DFT results

| Compound | Space group | Theory | Remark | Mixing energy relative to ScCo2Si2 and ZrCo2Si2 in the I4/mmm structure [meV atom⁻¹] |
|---|---|---|---|---|
| ZrScCo4Si4 | Cmmm, #65 | r²SCAN | doubtful: it includes the strain energy of another functional's geometry | 2.269 |